First-principles data

crystal; symmetry; functional; result
CdZn4Te5; I-4; the study of doping limits (r²SCAN+rVV10, against HSE06's band edges); "p-type doping limit above the VBM -0.52 eV; n-type Fermi-level pinning position below the conduction band edge 0.34 eV"
scheelite SrWO4; I41/a; the study of doping limits (r²SCAN, against HSE06's band edges); p-type doping limit above the VBM 1.25 eV